## VOF in Cm
r2SCAN+rVV10 results
cell volume V: 259.0 Å³
number of formula units Z: 8

## Zr2GePS2 in P-4m2
r2SCAN results
cell volume V: 104.6 Å³
number of formula units Z: 1
volume per atom: 17.44 Å³

## monoclinic TlCu6Cd6Al5S18 in Cm, No. 8
r2SCANh results
cell volume V: 1504 Å³
number of formula units Z: 2
volume per atom: 20.89 Å³

## monoclinic TaWMoAs2P in Cm, No. 8
PBE results
cell volume V: 390.1 Å³
number of atoms in the cell: 24